First-principles data

r2SCAN, harmonic, at constant volume gives CrBa3O6 (Cmc21, No. 36) a harmonic vibrational heat capacity at 298 K calculated with r2SCAN of 202 J/(mol K). PBEsol+DMFT predicts that Au2Ti (I4/mmm, No. 139) ((110) biaxial strain, ε = -1.5%) has a linear specific heat coefficient γ of 5.841 mJ/(mol K²).